DFT results

Na3PaF8 in I4/mmm
functional: r²SCAN
net magnetic moment: 0.00 μB/formula unit

NdB4 in P4/mbm
functional: r2SCAN+rVV10
remark: 4f moments left out
net magnetic moment: 0.00 μB/formula unit

CaNbO3 in Pnma
functional: PBEsol
net magnetic moment: 0.00 μB/formula unit

trigonal MnFeScRhO6 in P3m1
functional: r2SCAN+U
net magnetic moment: 0.00 μB/formula unit

orthorhombic BaMgIn in Pnma
functional: PBE
net magnetic moment: 0.00 μB/formula unit

cubic LiTi3N4 in Pm-3m
functional: r²SCAN
net magnetic moment: 0.00 μB/formula unit

trigonal BaZn2V2O8 in P-3m1
functional: r²SCAN
net magnetic moment: 0.00 μB/formula unit

SmSbTe in P4/nmm
functional: PBE
remark: other calculations of this phase find no net moment
net magnetic moment: 5.39 μB/formula unit

hexagonal TiCo3B2 in P6/mmm
functional: r²SCAN
net magnetic moment: 0.00 μB/formula unit

orthorhombic Ba3NiZn2 in Cmcm
functional: r²SCAN
net magnetic moment: 0.00 μB/formula unit

orthorhombic V12MnSi3 in Pmmm
functional: r²SCAN
net magnetic moment: 0.94 μB/formula unit

cubic Sr4GeP4 in P-43n
functional: r2SCAN+rVV10
net magnetic moment: 0.00 μB/formula unit